First-principles data

Mn2AlB2 MAB phase by DFT-PBEsol → volume of the conventional unit cell 88.36 Å³, number of atoms in the cell 10, volume per atom 8.836 Å³
SO2Cl2 (Fdd2) by PET-OMat-S+D3(BJ) (machine-learned potential) → volume of the unit cell (40 atoms) 873.8 Å³, volume per atom 21.84 Å³
LaTaGe (P4/nmm) by DFT-r2SCAN → unit cell volume (6 atoms) 140.5 Å³
WMoS4 (P-3m1) by GFN1-xTB (tight binding) → volume of the unit cell (12 atoms) 207.5 Å³, volume per atom 17.29 Å³
LaAuGa2 (R-3m) by MS-PBEl → cell volume V (hexagonal axes) 264.7 Å³, number of formula units Z 3, volume per atom 22.06 Å³
Pt2Au (Fd-3m) by r²SCAN-L → unit cell volume (Z = 8) 420.0 Å³
BaLa5Zn4 (P4/mmm) by DFT-r2SCAN → unit-cell volume (Z = 1) 309.5 Å³, volume per atom 30.95 Å³
Al6N2PAs3 (P3m1) by DFT-r2SCAN → unit-cell volume (Z = 1) 215.9 Å³
SnSi5Ge6 (Pmm2) by PET-OMat-S (machine-learned potential) → volume of the unit cell 276.9 Å³, number of atoms in the cell 12
Sc2AsN (P4/mmm) by DFT-PBEsol → unit cell volume (Z = 1) 62.86 Å³
Sc5GeTe5 (C2/m) by r²SCAN+rVV10 → unit cell volume 576.8 Å³, number of atoms in the cell 22
Hf5In (P-62m) by DFT-PBEsol → cell volume (6 atoms) 128.3 Å³